BaScCuSe3 [Cmcm] / MACE-MPA-0 (machine-learned potential) / cell volume V (Z = 4) 590.8 Å³ / volume per atom 24.62 Å³
Sr2Bi2S7 [Imma] / DFT-r2SCAN / cell volume V 1167 Å³ / number of formula units Z 4
Nb1 Ni2 [No. 69] / PET-OMat-S (machine-learned potential) / cell volume V 159.8 Å³ / number of formula units Z 4 / volume per atom 13.31 Å³
B1 MgS / r2SCAN+D4 / cell volume V 139.3 Å³ / number of formula units Z 4 / volume per atom 17.41 Å³
Hg1 S4 Se2 [No. 5] / DFT-r2SCAN / cell volume V 369.9 Å³ / number of atoms in the cell 14 / volume per atom 26.42 Å³
alpha-quartz SiO₂ / DFT (LDA) / cell volume V (9 atoms) 110.2 Å³ / volume per atom 12.25 Å³
Al1 H4 K1 [No. 15] / DFT-HSE06 / cell volume V 364.6 Å³ / number of atoms in the cell 24
B1 Ga2 In3 Sb6 [No. 156] / rMS-RPBEl / cell volume V (Z = 1) 369.0 Å³ / volume per atom 30.75 Å³
Mg1 Pb1 Se3 Zn1 [No. 156] / r2SCANh / cell volume V 171.1 Å³ / number of formula units Z 1
Y6WO12 [R-3] / DFT-r2SCAN / cell volume V (hexagonal axes, 57 atoms) 770.9 Å³
Hf3 O2 Zr3 [No. 150] / DFT-PBEsol / cell volume V 136.3 Å³ / number of formula units Z 1
O2 Zr1 [No. 29] / DFT-r2SCAN / cell volume V (12 atoms) 136.9 Å³
cristobalite-type BAsO4 [I-4] / DFT-r2SCAN / cell volume V (12 atoms) 137.9 Å³
Bi3 Fe1 O1 [No. 221] / DFT-r2SCAN (remark: not the ground state) / cell volume V (Z = 1) 116.2 Å³
S2 Sc1 Tl1 [No. 194] / DFT-HSE06 / cell volume V (8 atoms) 188.1 Å³
Fe3 Pb2 [No. 166] / DFT-r2SCAN / cell volume V (hexagonal axes, 30 atoms) 537.3 Å³